| Compound | Symmetry | Method | Result |
|---|---|---|---|
| Cs1 F6 Fe3 O6 Se2 | P-3m1 | r2SCAN+U | number of electrons in occupied 2p states per O atom 4.9; mean energy of the filled oxygen 2p states measured from the valence band edge -2.33 eV; number of electrons in occupied 2p states per F atom 5.7; mean energy of the filled fluorine 2p states measured from the valence band edge -3.49 eV |
| CrAu5 | C2/m | DFT-r2SCAN | number of electrons in occupied 3d states per Cr atom 5.0; occupied Cr 3d band center relative to the Fermi level -1.58 eV; number of electrons in occupied 5d states per Au atom 9.7; occupied Au 5d band center relative to the Fermi level -4.52 eV |
| Ni3 Pt4 Zn1 | I4/mmm | DFT-r2SCAN | number of electrons in occupied 3d states per Ni atom 8.7; occupied Ni 3d band center relative to the Fermi level -2.00 eV; number of electrons in occupied 5d states per Pt atom 9.1; occupied Pt 5d band center relative to the Fermi level -3.57 eV; number of electrons in occupied 3d states per Zn atom 10; occupied Zn 3d band center relative to the Fermi level -7.25 eV |
| Ge1 Na2 Zn1 | Cmcm | DFT-r2SCAN | number of electrons in occupied 3d states per Zn atom 10; occupied Zn 3d band center relative to the Fermi level -7.50 eV; number of electrons in occupied 4s states per Ge atom 1.7; occupied Ge 4s band center relative to the Fermi level -7.94 eV; number of electrons in occupied 4p states per Ge atom 4.0; occupied Ge 4p band center relative to the Fermi level -1.73 eV |
| V2Cr4Al3C3 | C2/c | DFT-r2SCAN | number of electrons in occupied 2p states per C atom 3.2; occupied C 2p band center relative to the Fermi level -4.94 eV |
| Bi1 Pd1 Yb1 | F-43m | r2SCAN+rVV10 | number of electrons in occupied 5d states per Yb atom 1.9; number of electrons in occupied 4f states per Yb atom 13.5; occupied Yb 4f band center relative to the Fermi level -0.89 eV; number of electrons in occupied 4d states per Pd atom 9.4; occupied Pd 4d band center relative to the Fermi level -2.92 eV; number of electrons in occupied 6s states per Bi atom 1.5 |
| Ba2 P1 Pd5 | I4mm | DFT-r2SCAN | number of electrons in occupied 5p states per Ba atom 6.0; occupied Ba 5p band center relative to the Fermi level -13.44 eV; number of electrons in occupied 4d states per Pd atom 9.5; occupied Pd 4d band center relative to the Fermi level -2.68 eV; number of electrons in occupied 3p states per P atom 3.8; occupied P 3p band center relative to the Fermi level -3.97 eV |
| Ca3Pd4Zn2 | C2/m | DFT-r2SCAN | number of electrons in occupied 4d states per Pd atom 9.6; occupied Pd 4d band center relative to the Fermi level -3.03 eV; number of electrons in occupied 3d states per Zn atom 10; occupied Zn 3d band center relative to the Fermi level -7.30 eV |
| La3 Pd4 Si2 | C2/m | DFT-r2SCAN | number of electrons in occupied 3p states per Si atom 2.9; occupied Si 3p band center relative to the Fermi level -2.84 eV |
| palladium diselenide | R-3m | r2SCAN+rVV10 | number of electrons in occupied 4d states per Pd atom 8.7; occupied Pd 4d band center relative to the Fermi level -4.21 eV; number of electrons in occupied 4p states per Se atom 4.3; occupied Se 4p band center relative to the Fermi level -3.30 eV |
| K3YAc2S6 | C2/m | r2SCAN+rVV10 | number of electrons in occupied 3p states per S atom 4.9; mean energy of the filled sulfur 3p states measured from the valence band edge -0.98 eV |
| Ge2 In1 K1 O6 | C2/c | DFT-r2SCAN | number of electrons in occupied 3p states per K atom 6.0; mean energy of the filled potassium 3p states measured from the valence band edge -10.49 eV; number of electrons in occupied 5s states per In atom 0.5; mean energy of the filled indium 5s states measured from the valence band edge -4.97 eV; number of electrons in occupied 5p states per In atom 0.7; mean energy of the filled indium 5p states measured from the valence band edge -3.09 eV |
| B9 Ba3 O18 Y1 | P63/m | DFT-r2SCAN | number of electrons in occupied 2p states per O atom 5.0; mean energy of the filled oxygen 2p states measured from the valence band edge -2.70 eV |
| Y2Rh3Ir | R-3m | DFT-r2SCAN | number of electrons in occupied 4d states per Y atom 2.0; occupied Y 4d band center relative to the Fermi level -2.68 eV; number of electrons in occupied 4d states per Rh atom 8.3; occupied Rh 4d band center relative to the Fermi level -2.65 eV; number of electrons in occupied 5d states per Ir atom 8.0; occupied Ir 5d band center relative to the Fermi level -2.86 eV |
| BaNi3As3 | Pm-3n | DFT-r2SCAN | number of electrons in occupied 5p states per Ba atom 6.0; occupied Ba 5p band center relative to the Fermi level -13.37 eV; number of electrons in occupied 3d states per Ni atom 8.9; occupied Ni 3d band center relative to the Fermi level -2.02 eV; number of electrons in occupied 4s states per As atom 1.7; occupied As 4s band center relative to the Fermi level -11.27 eV |
| C10H16N6O6 | P21/c | r2SCAN+rVV10 | number of electrons in occupied 2p states per C atom 2.8; mean energy of the filled carbon 2p states measured from the valence band edge -4.91 eV; number of electrons in occupied 1s states per H atom 0.7; mean energy of the filled hydrogen 1s states measured from the valence band edge -5.89 eV; number of electrons in occupied 2p states per O atom 4.5; mean energy of the filled oxygen 2p states measured from the valence band edge -2.84 eV |
| C15H15ClO6 | P21 | r2SCAN+rVV10 | number of electrons in occupied 3p states per Cl atom 5.1; mean energy of the filled chlorine 3p states measured from the valence band edge -2.78 eV |
| Br2 Cu1 Fe1 I2 | P1 | r2SCAN+U+rVV10 | number of electrons in occupied 4p states per Br atom 5.5; mean energy of the filled bromine 4p states measured from the valence band edge -2.98 eV |
| Ba2 Bi2 Pt1 | C2/m | r2SCAN+rVV10 | number of electrons in occupied 6p states per Bi atom 4.2; occupied Bi 6p band center relative to the Fermi level -2.08 eV |
| ordered Cs0.5Rb1.5O | Pn-3m | r2SCAN+rVV10 | number of electrons in occupied 5p states per Cs atom 5.9; mean energy of the filled cesium 5p states measured from the valence band edge -8.34 eV; number of electrons in occupied 4p states per Rb atom 6.0; mean energy of the filled rubidium 4p states measured from the valence band edge -11.38 eV; number of electrons in occupied 2p states per O atom 5.4; mean energy of the filled oxygen 2p states measured from the valence band edge -0.43 eV |
| BaPd2SnAs | I4/mmm | DFT-r2SCAN | number of electrons in occupied 5p states per Ba atom 6.0; occupied Ba 5p band center relative to the Fermi level -13.30 eV; number of electrons in occupied 4d states per Pd atom 9.4; occupied Pd 4d band center relative to the Fermi level -2.97 eV; number of electrons in occupied 5s states per Sn atom 1.5; occupied Sn 5s band center relative to the Fermi level -7.39 eV |
| C5 Ta2 Zr3 | R-3m | DFT-r2SCAN | number of electrons in occupied 4d states per Zr atom 2.8; number of electrons in occupied 5d states per Ta atom 3.6; number of electrons in occupied 2p states per C atom 3.3; occupied C 2p band center relative to the Fermi level -3.73 eV |
| Hf1 Ir2 Mg1 | P4/mmm | DFT-r2SCAN | number of electrons in occupied 5d states per Hf atom 3.0; occupied Hf 5d band center relative to the Fermi level -3.79 eV; number of electrons in occupied 5d states per Ir atom 8.2; occupied Ir 5d band center relative to the Fermi level -3.26 eV |
| Sn5 Sr1 Te7 | Cmcm | r2SCAN+rVV10 | number of electrons in occupied 5s states per Sn atom 1.8; occupied Sn 5s band center relative to the Fermi level -6.33 eV; number of electrons in occupied 5p states per Sn atom 2.0; number of electrons in occupied 5s states per Te atom 1.8; occupied Te 5s band center relative to the Fermi level -11.17 eV; number of electrons in occupied 5p states per Te atom 4.4 |